With r²SCAN+rVV10, we obtain for NiCo3Ge3Si (space group R3) a conventional cell volume (hexagonal axes, Z = 3) of 279.6 Å³.
With r²SCAN+rVV10, we obtain for trigonal Al₂S₅Te (space group #156) a conventional cell volume of 172.6 Å³ and a number of formula units Z of 1.
With DFT (r2SCAN), we obtain for monoclinic CoGe₂Pd (space group #11) a conventional cell volume (Z = 2) of 116.1 Å³.
With DFT-LDA, we obtain for CdSnO2 (space group I4mm) a conventional cell volume of 137.0 Å³ and a number of formula units Z of 2.
Calculations on orthorhombic Cr₂V₃W₇ (space group #71) with DFT (r2SCAN) yield a conventional cell volume (Z = 2) of 346.4 Å³.
With DFT (r2SCAN), we obtain for rhombohedral Co₂LaMn (space group #166) a conventional cell volume (hexagonal axes) of 236.6 Å³ and a number of formula units Z of 3.
Calculations on cubic AsSc₃Te₃ (space group #214) with DFT (r2SCAN) yield a conventional cell volume of 1507 Å³ and a number of formula units Z of 8.
Calculations on orthorhombic BiI₄Li (space group #74) with SevenNet-0 (machine-learned potential) yield a conventional cell volume of 996.8 Å³, a number of formula units Z of 4 and a volume per atom of 41.54 Å³.
With optPBE-vdW, we obtain for NiGe2 (space group Fm-3m) a conventional cell volume of 194.0 Å³ and a number of formula units Z of 4.
Calculations on trigonal MgO₆Zn₅ (space group #156) with DFT (PBE) yield a conventional cell volume of 147.7 Å³, a number of atoms in the cell of 12 and a volume per atom of 12.31 Å³.
With DFT (PBEsol), we obtain for monoclinic Ag₂HgPbSTe₃ (space group #8) a conventional cell volume (16 atoms) of 498.2 Å³ and a volume per atom of 31.14 Å³.
Calculations on monoclinic Al₂BaFe₂O₇ (space group #15) with PBE+U yield a conventional cell volume (Z = 4) of 727.2 Å³ and a volume per atom of 15.15 Å³.